| formula | symmetry | system | theory | remark | result |
|---|---|---|---|---|---|
| ScHf2IrPt2SnBiSb | Imm2 | - | HSE06 | - | calculated direct band gap 0.97 eV |
| ordered Mg0.25Hg0.25Cd0.5S | I-42m, no. 121 | - | GW (G0W0@r2SCAN) | - | calculated direct band gap 2.49 eV; Z_VBM 0.77; QP renormalization factor Z_CBM 0.80; calculated band-gap energy (incl. SOC) 2.48 eV; calculated min. direct gap (incl. SOC) 2.48 eV |
| CdCaSrO2Cl2 | Cm, no. 8 | - | HSE06 | - | calculated direct band gap 5.00 eV; calculated band-gap energy (incl. SOC) 4.74 eV |
| LaAlB2O6 | R-3, no. 148 | - | GW (G0W0@r2SCAN) | - | calculated direct band gap 8.34 eV; Z_VBM 0.80; QP renormalization factor Z_CBM 0.84; calculated band-gap energy (incl. SOC) 8.20 eV; calculated min. direct gap (incl. SOC) 8.28 eV |
| CdCuBr4 | P21/c, no. 14 | - | HSE06 | - | calculated direct band gap 2.13 eV |
| MgBiO3 | R3, no. 146 | - | GW (G0W0@r2SCAN) | - | calculated direct band gap 2.97 eV; Z_VBM 0.75; QP renormalization factor Z_CBM 0.77; calculated band-gap energy (incl. SOC) 2.36 eV; calculated min. direct gap (incl. SOC) 2.97 eV |
| VCuRb2S4 | Fddd, no. 70 | geometry from r2SCAN plus rVV10 nonlocal correlation | G0W0@r2SCAN | - | calculated direct band gap 2.75 eV |
| Pb4Zn2Si3O15S | P21, no. 4 | - | HSE06 | - | calculated direct band gap 4.82 eV; calculated band-gap energy (incl. SOC) 4.42 eV; calculated min. direct gap (incl. SOC) 4.45 eV |
| FeEuTeO6 | P-31c, no. 163 | - | HSE06 | - | calculated direct band gap 2.46 eV |
| LiFe2I2Br6 | P-1 | - | HSE06 | - | calculated direct band gap 1.49 eV; calculated band-gap energy (incl. SOC) 1.03 eV |
| Fe3O4F2 | C2/m, no. 12 | - | r2SCAN+U | - | calculated direct band gap 0.63 eV |
| Gd3Ba3NaSi6O20 | Ama2, no. 40 | - | r2SCAN | - | calculated direct band gap 5.15 eV |
| HgSO4 (mercuric sulfate) | Pmn21, no. 31 | - | HSE06 | - | calculated direct band gap 3.71 eV |
| Cs2PdCl6 (cesium hexachloropalladate(IV)) | Fm-3m, no. 225 | - | HSE06 | - | calculated direct band gap 2.50 eV; calculated band-gap energy (incl. SOC) 2.46 eV |
| AgXe2F10P | I4/mcm, no. 140 | - | HSE06 | - | calculated direct band gap 2.86 eV; calculated band-gap energy (incl. SOC) 2.66 eV; calculated min. direct gap (incl. SOC) 2.83 eV |
| ScCeCl5 | P21/m, no. 11 | - | HSE06 | - | calculated direct band gap 1.02 eV |
| AlFeSm3S7 | P63, no. 173 | - | HSE06 | 4f levels left out | calculated direct band gap 2.81 eV |
| MnLa3SrLiO8 | Amm2, no. 38 | - | HSE06 | - | calculated direct band gap 3.61 eV |
| ZnSr2F6 | P21/c, no. 14 | - | HSE06 | - | calculated direct band gap 7.78 eV; calculated band-gap energy (incl. SOC) 7.77 eV |
| Sr3TeS2 | Immm, no. 71 | - | r2SCAN+rVV10 | - | calculated direct band gap 2.54 eV; calculated band-gap energy (incl. SOC) 2.08 eV |
| ZnCs2H4 | Pnma, no. 62 | - | HSE06 | - | calculated direct band gap 5.01 eV; calculated band-gap energy (incl. SOC) 4.95 eV |
| ZrMgN2 | P3m1, no. 156 | - | HSE06 | - | calculated direct band gap 4.18 eV; calculated band-gap energy (incl. SOC) 3.32 eV; mass density 4.73 g/cm3; energy above the convex hull of competing phases 97 meV/atom |